DFT results

Compound & Space group & Method & Result \\
\hline
monoclinic ZrHfPbCaO$_{6}$ & Cm & DFT-HSE06 & unit cell volume 269.4 Å³; number of atoms in the cell 20 \\
orthorhombic PbRb$_{2}$O$_{3}$ & Cmcm & PBE+D3 & volume of the unit cell (Z = 4) 507.3 Å³; volume per atom 21.14 Å³ \\
rhombohedral MgBa$_{4}$Te$_{5}$ & R$\bar{3}$m & DFT-r2SCAN & cell volume V (hexagonal axes) 1204 Å³; number of formula units Z 3 \\
monoclinic GaAgP$_{2}$S$_{6}$ & C2 & rev-vdW-DF2 & unit cell volume (20 atoms) 410.3 Å³; volume per atom 20.52 Å³ \\
hexagonal ZnHgTe$_{2}$ & P6$_{3}$mc & PET-OMAD-S (machine-learned potential) & unit-cell volume 249.8 Å³; number of formula units Z 2 \\
monoclinic FeMnHoSiC & C2/m & DFT-r2SCAN & unit cell volume (Z = 4) 272.4 Å³ \\
zinc blende GaN & - & RPBE & unit cell volume 96.32 Å³; number of formula units Z 4 \\
BaSbF5 & P4/nmm & r2SCAN+rVV10 & volume of the unit cell (Z = 2) 225.5 Å³ \\
trigonal SnTi$_{2}$S$_{6}$ & P$\bar{3}$m1 & rev-vdW-DF2 & volume of the conventional unit cell 182.7 Å³; number of atoms in the cell 9 \\
rhombohedral SnCaO$_{3}$ & R$\bar{3}$ & DFT-r2SCAN & conventional cell volume (hexagonal axes, 30 atoms) 401.1 Å³ \\
monoclinic PbSnPd$_{4}$YMg & C2/m & DFT-r2SCAN & unit cell volume (Z = 4) 594.4 Å³; volume per atom 18.58 Å³ \\
rhombohedral Al$_{7}$Mg$_{6}$ & R$\bar{3}$m & DFT-r2SCAN & unit-cell volume (hexagonal axes) 743.7 Å³; number of atoms in the cell 39 \\
rhombohedral CsFr$_{2}$Te$_{2}$ & R$\bar{3}$m & DFT-r2SCAN & cell volume V (hexagonal axes, 30 atoms) 1645 Å³ \\
Ba5B18 & P4/mmm & r2SCAN+rVV10 & volume of the unit cell 337.4 Å³; number of formula units Z 1 \\
ZnCu2Ge & Fm-3m & DFT-r2SCAN & unit-cell volume 214.1 Å³; number of formula units Z 4; volume per atom 13.38 Å³ \\
trigonal In$_{4}$Sb$_{3}$Te & P3m1 & r2SCAN+rVV10 & unit cell volume 555.2 Å³; number of formula units Z 2 \\
orthorhombic Cd$_{4}$Ag$_{4}$Ba$_{3}$ & Immm & DFT-r2SCAN & cell volume (Z = 2) 618.6 Å³ \\
inverse Heusler Fe2CoSi & F-43m & MACE-MPA-0 (a learned potential that was trained on PBE), at its own relaxed structure and not DFT's & conventional cell volume 177.1 Å³; number of formula units Z 4 \\
NbGe2O6 & P-31m & MACE-MPA-0 (machine-learned potential) & conventional cell volume (9 atoms) 95.96 Å³ \\
SnSi2S6 & Fdd2 & r2SCAN+rVV10 & conventional cell volume (Z = 8) 1809 Å³ \\
rhombohedral Ta$_{2}$PbCs$_{2}$O$_{7}$ & R$\bar{3}$m & DFT-r2SCAN & unit cell volume (hexagonal axes, Z = 3) 906.5 Å³ \\
monoclinic SnZrSc$_{6}$O$_{2}$ & Cm & DFT-HSE06 & unit cell volume (20 atoms) 374.4 Å³; volume per atom 18.72 Å³ \\
monoclinic TiSbS$_{2}$ & C2/c & DFT-r2SCAN & unit cell volume (16 atoms) 337.1 Å³; volume per atom 21.07 Å³ \\
orthorhombic NbKN$_{2}$ & Pna2$_{1}$ & DFT-HSE06 & unit cell volume (Z = 4) 295.7 Å³ \\
tetragonal PbHgTe$_{2}$ & P$\bar{4}$m2 & DFT-PBEsol & unit cell volume 161.6 Å³; number of formula units Z 1; volume per atom 40.41 Å³ \\
rhombohedral SnFe$_{4}$Si$_{3}$ & R3 & DFT (LDA) & volume of the unit cell (hexagonal axes) 280.1 Å³; number of formula units Z 3 \\
monoclinic Al$_{3}$ScO$_{6}$ & Cm & MACE-MPA-0 (machine-learned potential) & unit cell volume 198.0 Å³; number of formula units Z 2; volume per atom 9.901 Å³ \\
rhombohedral Au$_{3}$Na$_{2}$KP$_{2}$ & R$\bar{3}$m & SG4 & conventional cell volume (hexagonal axes) 543.5 Å³; number of formula units Z 3 \\
V3(BO3)2 & R-3 & DFT-HSE06 & cell volume (hexagonal axes) 315.8 Å³; number of formula units Z 3 \\
monoclinic Sn$_{3}$AuSr$_{2}$ & Cm & DFT-r2SCAN & volume of the unit cell 341.8 Å³; number of formula units Z 2; volume per atom 28.48 Å³ \\
orthorhombic AlGa$_{2}$InAs$_{4}$ & Amm2 & DFT-r2SCAN & cell volume 386.6 Å³; number of formula units Z 2 \\
Ga4As3Bi & Amm2 & PBE0 & unit cell volume (Z = 2) 400.6 Å³ \\